Computed values

cubic Ba2CeNpO6 (Fm-3m) / r2SCAN+U / theoretical smallest valence-to-conduction band separation at the same k-point 1.13 eV / theoretical Eg^SOC 0.94 eV
cubic Ga3Bi (Pm-3m) / r2SCAN meta-GGA / L* (CIELAB colour) 92 / color coordinate a* 4 / b* coordinate in CIELAB colour space 0.00 / CIELAB chroma 4
trigonal RbTlPaBr6 (P-31c) / r2SCAN+rVV10 / theoretical smallest valence-to-conduction band separation at the same k-point 1.22 eV / theoretical Eg^SOC 0.93 eV
orthorhombic CsHg2InTe4 (I222) / HSE06 hybrid DFT / theoretical Eg (direct) 2.163 eV / harmonic mean of the directional hole effective masses 0.836 m0
tetragonal RuSbO4 (I41md) / r2SCAN meta-GGA / net magnetization 0.00 μB/atom
orthorhombic SrAlO(BO3) (Pccn) / r2SCAN shifted to the HSE06 gap / threshold energy for direct absorption of 1 per micrometer 7.07 eV / theoretical absorption threshold measured from the band-gap energy 0.59 eV / threshold energy for direct absorption of 10 per micrometer 8.23 eV / linear absorption coefficient (direct transitions, 589 nm) 0.00 per μm / η_max of an ideal 0.5 μm thick solar cell (direct transitions only) 0.0 %
monoclinic Ce2BrCl5 (Pm) / r2SCAN+U / E above hull 4 meV per atom / ρ 4.10 g/cm³
monoclinic PbMgCd2F8 (P2/m) / r2SCAN shifted to the HSE06 gap / threshold energy for direct absorption of 1 per micrometer 5.33 eV / theoretical absorption threshold measured from the band-gap energy 0.42 eV / threshold energy for direct absorption of 10 per micrometer 5.49 eV / linear absorption coefficient (direct transitions, 589 nm) 0.00 per μm / η_max of an ideal 0.5 μm thick solar cell (direct transitions only) 0.0 %